First-principles data

At the MACE-MPA-0 (machine-learned potential) level, Zr2SrBaO6 [Amm2] shows a cell volume V of 302.5 Å³ and a number of atoms in the cell of 20. According to DFT (r2SCAN), Ba2La2Cu2ZnSiO10 [Aea2] has a volume of the conventional unit cell of 988.6 Å³, a number of formula units Z of 4 and a volume per atom of 13.73 Å³. According to SevenNet-0 (machine-learned potential), In2Ca3O6 [I4/mmm] has a unit cell volume (22 atoms) of 329.3 Å³. According to DFT-PBEsol, GaAlAg6Mg8 [I4/mmm] has a unit cell volume of 575.1 Å³ and a number of formula units Z of 2. According to DFT (r2SCAN), Ca4RbKCs2Sb4 [I4mm] has a unit cell volume of 1009 Å³ and a number of formula units Z of 2. At the PBE+D4 level, zinc-blende gallium monoarsenide shows a volume of the unit cell of 181.7 Å³ and a number of atoms in the cell of 8. At the DFT (r2SCAN) level, GaPd5La2 [I4mm] shows a volume of the conventional unit cell (16 atoms) of 329.6 Å³. According to DFT (r2SCAN), RhSeF [P63mc] has a unit cell volume of 103.2 Å³ and a number of atoms in the cell of 6. At the LAK level, strontium digermanide [P-3m1] shows a volume of the conventional unit cell of 79.50 Å³ and a number of atoms in the cell of 3. According to DFT-PBEsol, FeSc [I4/mcm] has a unit cell volume of 507.2 Å³ and a number of formula units Z of 16. According to DFT (r2SCAN), Y5Te2 [C2/c] has a unit cell volume of 872.5 Å³ and a number of atoms in the cell of 28. According to DFT (r2SCAN), CoMn [Pnma] has a unit cell volume (8 atoms) of 80.60 Å³. At the SCAN+rVV10 level, Ti4C3Sb [C2/m] (remark: doubtful: this method may have relaxed the cell to another structure than the given one) shows a volume of the conventional unit cell (16 atoms) of 199.6 Å³. According to DFT (r2SCAN), Pd2Sb [Cmc21] has a conventional cell volume of 422.2 Å³ and a number of atoms in the cell of 24. At the DFT-PBEsol level, K2AgIrH6 [P-3m1] shows a volume of the unit cell of 147.6 Å³ and a number of atoms in the cell of 10. At the DFT (r2SCAN) level, AgAl5 [Pmmm] shows a unit cell volume (Z = 1) of 97.02 Å³. According to DFT (r2SCAN), AgCl3 [R-3m] has a cell volume (hexagonal axes) of 316.6 Å³ and a number of formula units Z of 3. According to DFT-PBE, Mg2LaSi2 [P4/mmm] has a volume of the unit cell (Z = 1) of 108.6 Å³. At the PET-MAD-S 1.6 (machine-learned potential) level, Y7LuC3N [R3m] shows a unit-cell volume (hexagonal axes) of 809.7 Å³ and a number of atoms in the cell of 36. According to hybrid DFT (HSE06), MnGdSb2O8 [P2] has a unit-cell volume (12 atoms) of 144.8 Å³ and a volume per atom of 12.07 Å³. At the DFT (r2SCAN) level, SmIrSi3 [I4mm] shows a conventional cell volume of 174.0 Å³ and a number of atoms in the cell of 10. According to optB88-vdW, Ag5Pt3 [R-3m] has a unit cell volume (hexagonal axes, Z = 3) of 400.0 Å³ and a volume per atom of 16.67 Å³. According to hybrid DFT (HSE06), Hf2Mo3 [R-3m] has a conventional cell volume (hexagonal axes) of 263.8 Å³ and a number of atoms in the cell of 15. At the MACE-MPA-0 (machine-learned potential) level, RuHfPb2O6 [C2/m] shows a volume of the unit cell of 269.7 Å³ and a number of formula units Z of 2.